DFT results

compound	symmetry	case	method	remark	result
RbBiCr4O14	P21/c	P on Cr's site, site 4e at 0.23 0.05 0.63	r2SCAN with HSE06 band edges	-	0–0 transition energy for electron capture starting from charge state 0 2.11 eV; average vibrational quantum for electron capture by a centre of charge 0 69 meV; PL FWHM (300 K, electron capture, initial charge 0) 0.61 eV
Y6WO12	R-3	Cr on W's site	r2SCAN with HSE06 band edges	further charges may be stable	0–0 transition energy for electron capture starting from charge state -1 2.43 eV; lattice reorganization energy λ (e⁻ capture, initial q = -1) 0.77 eV; average vibrational quantum for electron capture by a centre of charge -1 72 meV; PL peak position for radiative electron capture by the -1 charge state 1.66 eV
HgZnTe2	P-4m2	Te on Zn's site	r2SCAN+rVV10 with HSE06 band edges	further charges may be stable	0–0 transition energy for electron capture starting from charge state +1 0.72 eV; lattice reorganization energy λ (e⁻ capture, initial q = +1) 0.37 eV; average vibrational quantum for electron capture by a centre of charge +1 13 meV; lower bound on the electron–phonon coupling strength (Huang–Rhys S) for electron capture at defect charge +1 28.9; classical barrier for nonradiative electron capture in the +1 charge state 0.08 eV; PL peak position for radiative electron capture by the +1 charge state 0.35 eV
monoclinic dibismuth trimolybdenum dodecaoxide	P21/c, No. 14	point defect F_O, Wyckoff position 4e at (0.38, 0.21, 0.43)	r2SCAN with HSE06 band edges	further charges may be stable	ZPL energy for hole capture by the 0 charge state 2.64 eV; dFC (hole capture, initial charge state 0) 0.91 eV; avg. phonon energy (h⁺ capture at q = 0) 69 meV; classical NMP hole-capture barrier (initial charge state 0) 0.83 eV; photoluminescence peak energy for radiative recombination of a valence-band hole with the defect in charge state 0 1.73 eV; emission bandwidth at 300 K for hole capture by a center of charge 0 0.63 eV
orthorhombic Cd2HgS3	Cmc21, No. 36	point defect S_Cd	r2SCAN+rVV10 with HSE06 band edges	further charges may be stable	0–0 transition energy for electron capture starting from charge state +1 0.92 eV; lattice reorganization energy λ (e⁻ capture, initial q = +1) 0.44 eV; average vibrational quantum for electron capture by a centre of charge +1 20 meV; classical barrier for nonradiative electron capture in the +1 charge state 0.13 eV; PL peak position for radiative electron capture by the +1 charge state 0.48 eV; PL FWHM (300 K, electron capture, initial charge +1) 0.36 eV
4H-carborundum	-	point defect Ru_i	HSE06	-	ZPL energy for hole capture by the +1 charge state 2.13 eV; dFC (hole capture, initial charge state +1) 0.33 eV; avg. phonon energy (h⁺ capture at q = +1) 94 meV; lower bound on the HR factor for hole capture at charge +1 3.5; classical NMP hole-capture barrier (initial charge state +1) 2.42 eV; photoluminescence peak energy for radiative recombination of a valence-band hole with the defect in charge state +1 1.80 eV
trigonal MgO8Zn7	P3m1, No. 156	point defect Ce_Zn, 1b site (1/3, 2/3, 0.5)	r2SCAN with HSE06 band edges	further charges may be stable	ZPL energy for hole capture by the +1 charge state 1.71 eV; dFC (hole capture, initial charge state +1) 0.50 eV; avg. phonon energy (h⁺ capture at q = +1) 63 meV; lower bound on the HR factor for hole capture at charge +1 8.0; classical NMP hole-capture barrier (initial charge state +1) 0.72 eV; photoluminescence peak energy for radiative recombination of a valence-band hole with the defect in charge state +1 1.21 eV
MgSc2S4	Fd-3m	interstitial Sc	r2SCAN with HSE06 band edges	further charges may be stable	ZPL energy for hole capture by the +2 charge state 1.75 eV; dFC (hole capture, initial charge state +2) 0.30 eV; avg. phonon energy (h⁺ capture at q = +2) 40 meV; lower bound on the HR factor for hole capture at charge +2 7.5; classical NMP hole-capture barrier (initial charge state +2) 1.78 eV; photoluminescence peak energy for radiative recombination of a valence-band hole with the defect in charge state +2 1.45 eV